First-principles data

Within PBEsol, SmFe2Si2 (space group I4/mmm) is found to have a unit-cell volume of 148.9 Å³ and a number of atoms in the cell of 10.

Within MACE-MPA-0 (machine-learned potential), KCd₂InSe₄ (space group I4̄2m, no. 121) is found to have a cell volume V (16 atoms) of 522.6 Å³.

Within HISS, Y₂O₃ (space group C2/m, no. 12) is found to have a cell volume V of 133.7 Å³ and a number of formula units Z of 2.

Within PBEsol, LiMgP (space group R3̄m, no. 166) is found to have a volume of the conventional unit cell (hexagonal axes) of 322.7 Å³, a number of atoms in the cell of 18 and a volume per atom of 17.93 Å³.

Within r²SCAN+D3(BJ)-ATM, PdCu (space group R3̄m, no. 166) is found to have a volume of the conventional unit cell (hexagonal axes, Z = 3) of 79.57 Å³.

Within r²SCAN, SrCaAgF₅ (space group Pmmn, no. 59) is found to have a conventional cell volume of 466.2 Å³ and a number of atoms in the cell of 32.

Within r²SCAN, Y₃Pt₃Ga₈ (space group C2/m, no. 12) is found to have a cell volume V of 505.4 Å³, a number of atoms in the cell of 28 and a volume per atom of 18.05 Å³.

Within PBE, AgInSn (space group P3m1) is found to have a unit cell volume (Z = 1) of 72.04 Å³.

Within mBEEF, GaAl₂P₂N (space group Imm2, no. 44) is found to have a volume of the unit cell (12 atoms) of 200.4 Å³ and a volume per atom of 16.70 Å³.

Na2PdBr6 (space group R-3) was studied in HSE06+D3(BJ), where its unit-cell volume (hexagonal axes) equals 705.2 Å³, its number of atoms in the cell equals 27 and its volume per atom equals 26.12 Å³.

CdZn3S3Te (space group Imm2) was studied in HSE06, where its cell volume V equals 749.7 Å³ and its number of formula units Z equals 4.

Within r²SCAN, Ag₃Al₁₁O₁₈ (space group C2/m, no. 12) is found to have a unit cell volume of 643.8 Å³, a number of atoms in the cell of 64 and a volume per atom of 10.06 Å³.

Th4H3(NH2)N4 (space group P1) was studied in r²SCAN+rVV10, where its unit-cell volume equals 192.1 Å³ and its number of atoms in the cell equals 14.

Within SevenNet-l3i5 (machine-learned potential), GaAl₃P₂As₂ (space group Cmm2, no. 35) is found to have a cell volume of 353.0 Å³, a number of formula units Z of 2 and a volume per atom of 22.06 Å³.

Within HSE06, Fr₃CsCuBr₃ (space group Amm2, no. 38) is found to have a volume of the unit cell of 846.8 Å³ and a number of atoms in the cell of 16.

Within r²SCAN, MgBeSe₂ (space group P3m1, no. 156) is found to have a cell volume (Z = 1) of 86.40 Å³.

TiZrN₂ (space group P6̄m2, no. 187) was studied in PBE, where its unit cell volume (4 atoms) equals 43.50 Å³.

Within MACE-MPA-0 (machine-learned potential), Mg2Sn2PAs3 (space group Cc) is found to have a unit-cell volume (32 atoms) of 883.5 Å³ and a volume per atom of 27.61 Å³.

Within r²SCAN+rVV10, Ge2ICl3 (space group P21/m) is found to have a cell volume V of 339.4 Å³ and a number of formula units Z of 2.

RhCuAl (space group P-3m1) was studied in r²SCAN-L, where its unit-cell volume equals 78.51 Å³ and its number of formula units Z equals 2.

Pb₄V₂O₄(Se₂O₅)(SeO₃)₄ (space group Fdd2, no. 43) was studied in BLYP, where its volume of the conventional unit cell (Z = 8) equals 4704 Å³ and its volume per atom equals 17.82 Å³.

Within PBEsol, InAl2As3 (space group Imm2) is found to have a unit cell volume (Z = 2) of 294.1 Å³.

Within PBEsol, Cs₂NaInBr₂Cl₄ (space group I4/mmm, no. 139) is found to have a unit cell volume (20 atoms) of 613.3 Å³.

Within r²SCAN, double perovskite Sr₂CdTeO₆ is found to have a volume of the conventional unit cell (20 atoms) of 275.4 Å³.